formula & space group & case & functional & remark & result \\
\hline
hexagonal LiO & P63/mmc & -3% biaxial strain in the (10-10) plane & PET-MAD-S 1.6 (machine-learned potential) & - & strain-induced change in total energy 9.318 meV per atom; average in-plane normal stress (+ tensile, − compressive) -6.726 GPa \\
BaCuAg2In & I4mm & +3% uniaxial strain along [001], other dimensions held & PET-OMat-S (machine-learned potential) & - & strain-induced change in total energy 3.450 meV per atom; uniaxial stress (tension positive) 1.434 GPa \\
Sr2Nb2O7 & Cmc21 & -1.5% biaxial strain in the (001) plane & r2SCAN & - & strain-induced change in total energy 4.060 meV per atom; average in-plane normal stress (+ tensile, − compressive) -2.846 GPa \\
L12 VPd3 & - & +0.75% [111] uniaxial strain & MEAM (force field) & not the ground state & strain-induced change in total energy 0.611 meV per atom; uniaxial stress (tension positive) 1.802 GPa \\
CoNiCu4Al4 & Cm & +1% uniaxial strain along [001] & PET-OMat-S (machine-learned potential) & - & strain-induced change in total energy 0.425 meV per atom; uniaxial stress (tension positive) 1.033 GPa \\
M'-type YTaO4 & - & +2% biaxial (100) strain at constant perpendicular cell length & r2SCAN & - & strain-induced change in total energy 10.13 meV per atom; average in-plane normal stress (+ tensile, − compressive) 6.266 GPa \\
baddeleyite-type HfO2 & - & +2% biaxial (010) strain at constant perpendicular cell length & PBEsol & - & strain-induced change in total energy 11.35 meV per atom; average in-plane normal stress (+ tensile, − compressive) 8.417 GPa \\
AgCuAl2O4 & P-6m2 & -0.5% biaxial strain in the (0001) plane & rMS-RPBEl & - & strain-induced change in total energy 0.729 meV per atom; average in-plane normal stress (+ tensile, − compressive) -1.735 GPa \\
SrCaY2Au4Zn4 & C2/m & biaxial ε_∥ = +2.4%, (001) plane & SOGGA & - & strain-induced change in total energy 7.161 meV per atom; average in-plane normal stress (+ tensile, − compressive) 2.326 GPa \\
Ga6NP5 & P3m1 & -1% biaxial strain in the (0001) plane & PET-OMat-S (machine-learned potential) & - & strain-induced change in total energy 2.247 meV per atom; average in-plane normal stress (+ tensile, − compressive) -1.886 GPa \\
Cd6S2Se3Te & Pm & -1.6% uniaxial strain along [001] & Stillinger-Weber (force field) & - & strain-induced change in total energy 1.926 meV per atom; uniaxial stress (tension positive) -1.408 GPa \\
Mo2SSeTe2 & R3m & biaxial ε_∥ = -2.4%, (0001) plane & r2SCAN+rVV10 & doubtful: two programs disagree under rVV10 & strain-induced change in total energy 16.32 meV per atom \\
L12-ordered Au3Cu & - & -3% [111] uniaxial strain & EAM (force field) & - & strain-induced change in total energy 6.750 meV per atom; uniaxial stress (tension positive) -4.786 GPa \\
zinc-blende GaN & F-43m & -3% [111] uniaxial strain & LDA & - & strain-induced change in total energy 11.71 meV per atom; uniaxial stress (tension positive) -11.11 GPa \\
Hg2Be2SeTe3 & P3m1 & biaxial ε_∥ = +0.8%, (10-10) plane & r2SCAN-L & - & strain-induced change in total energy 0.896 meV per atom; average in-plane normal stress (+ tensile, − compressive) 0.692 GPa \\
Ti3RuCoCu & I4/mmm & biaxial ε_∥ = +0.75%, (001) plane & PET-OMat-S (machine-learned potential) & - & strain-induced change in total energy 0.976 meV per atom; average in-plane normal stress (+ tensile, − compressive) 1.480 GPa \\
Pd2SeS3 & P21 & -2.4% biaxial strain in the (001) plane & r2SCAN+rVV10 & - & strain-induced change in total energy 12.28 meV per atom; average in-plane normal stress (+ tensile, − compressive) -4.163 GPa \\
Ni2GeSi & Pmc2_1 & -0.8% [100] uniaxial strain & PBEsol & - & strain-induced change in total energy 0.202 meV per atom; uniaxial stress (tension positive) -0.748 GPa \\
RbNa5As2 & Immm & +1% biaxial strain in the (010) plane, other dimensions held & PBEsol & - & strain-induced change in total energy 0.338 meV per atom; average in-plane normal stress (+ tensile, − compressive) 0.347 GPa \\
In4AsPSb2 & I-4 & +1% [001] uniaxial strain & r2SCAN & - & strain-induced change in total energy 0.458 meV per atom; uniaxial stress (tension positive) 0.479 GPa \\
Sb2Se2Te & R-3m & +2% uniaxial strain along [11-20] & r2SCAN+D3(BJ) & - & strain-induced change in total energy 2.154 meV per atom; uniaxial stress (tension positive) 1.190 GPa \\
BaCu2O2 & I4_1/amd & +3% [001] uniaxial strain, lateral dimensions fixed & r2SCAN & - & strain-induced change in total energy 6.017 meV per atom; uniaxial stress (tension positive) 3.960 GPa \\
MnIr2Al3 & P4/mmm & -3.6% biaxial (110) strain at constant perpendicular cell length & r2SCAN & doubtful & strain-induced change in total energy 49.10 meV per atom; average in-plane normal stress (+ tensile, − compressive) -16.70 GPa \\
Ni3Sn4 & C2/m & -3.6% [100] uniaxial strain, lateral dimensions fixed & SevenNet-l3i5 (machine-learned potential) & - & strain-induced change in total energy 10.35 meV per atom; uniaxial stress (tension positive) -5.306 GPa \\